Calculated properties

Formula, Symmetry, Case, experiment, Functional, Result
BaSrAs4, Pm, -, -, r2SCAN+rVV10, energy above the hull (EAH) 35 meV per atom; E_coh 3.67 eV atom⁻¹; density of states at the Fermi level 0.06 per eV per atom; bare linear specific-heat coefficient γb 0.90 mJ/(mol K²); theoretical density 5.36 g/cm³
ErCo9Si2, I41/amd, -, -, DFT-r2SCAN, energy above the hull (EAH) 92 meV per atom; density of states at the Fermi level 0.80 per eV per atom; bare linear specific-heat coefficient γb 22.7 mJ/(mol K²); theoretical density 8.66 g/cm³; total magnetic moment without the 4f contribution 12.58 μB per formula unit
CaLaPd2, Pmc21, -, -, DFT-r2SCAN, energy above the hull (EAH) 8 meV per atom; E_coh 4.33 eV atom⁻¹; density of states at the Fermi level 0.64 per eV per atom; bare linear specific-heat coefficient γb 6.04 mJ/(mol K²); theoretical density 6.66 g/cm³
SrCu2Zn, Pmmn, -, -, DFT-r2SCAN, energy above the hull (EAH) 23 meV per atom; E_coh 2.90 eV atom⁻¹; density of states at the Fermi level 0.47 per eV per atom; bare linear specific-heat coefficient γb 4.48 mJ/(mol K²); theoretical density 5.65 g/cm³
Y3InC3, Pmma, -, -, DFT-r2SCAN, energy above the hull (EAH) 21 meV per atom; E_coh 5.89 eV atom⁻¹; density of states at the Fermi level 0.28 per eV per atom; bare linear specific-heat coefficient γb 4.69 mJ/(mol K²); theoretical density 5.29 g/cm³
BaSi2P2, P42mc, -, -, DFT-r2SCAN, entropy of lattice vibrations at 50 K 15.0 J/(mol K); entropy of lattice vibrations at 100 K 43.5 J/(mol K); entropy of lattice vibrations at 200 K 96.0 J/(mol K); entropy of lattice vibrations at 298 K 136.5 J/(mol K); entropy of lattice vibrations at 600 K 216.5 J/(mol K); entropy of lattice vibrations at 1000 K 278.5 J/(mol K)
Ba2PO3N, Pnma, -, -, DFT-r2SCAN, entropy of lattice vibrations at 50 K 19.6 J/(mol K); entropy of lattice vibrations at 100 K 59.5 J/(mol K); entropy of lattice vibrations at 200 K 123.2 J/(mol K); entropy of lattice vibrations at 298 K 170.8 J/(mol K); entropy of lattice vibrations at 600 K 272.3 J/(mol K); entropy of lattice vibrations at 1000 K 356.3 J/(mol K)
Mg3CoPd12, P4/mmm, -, -, DFT-r2SCAN, energy above the hull (EAH) 22 meV per atom; E_coh 4.03 eV atom⁻¹; density of states at the Fermi level 0.94 per eV per atom; bare linear specific-heat coefficient γb 35.7 mJ/(mol K²); theoretical density 9.78 g/cm³
Pr7Ni2Si5, Pnma, -, -, DFT-r2SCAN, energy above the hull (EAH) 0.0 meV per atom; density of states at the Fermi level 0.65 per eV per atom; bare linear specific-heat coefficient γb 21.3 mJ/(mol K²); theoretical density 6.00 g/cm³; total magnetic moment without the 4f contribution 1.24 μB per formula unit
CaMgAg2Ga2, P-3m1, -, -, DFT-r2SCAN, energy above the hull (EAH) 68 meV per atom; E_coh 2.85 eV atom⁻¹; density of states at the Fermi level 0.37 per eV per atom; bare linear specific-heat coefficient γb 5.16 mJ/(mol K²); theoretical density 5.66 g/cm³
BaSi, Pnma, -, BaSi (Cmcm): density 4.433 g/cm³ (X-ray), DFT-r2SCAN, energy above the hull (EAH) 11 meV per atom; E_coh 3.87 eV atom⁻¹; density of states at the Fermi level 0.18 per eV per atom; bare linear specific-heat coefficient γb 0.84 mJ/(mol K²); theoretical density 4.39 g/cm³
Hf2CrMn3, R-3m, "(10-10) in-plane biaxial strain of +2.4%, no out-of-plane cell relaxation", -, PBEsol+DMFT, γel 42.246 mJ/(mol K²)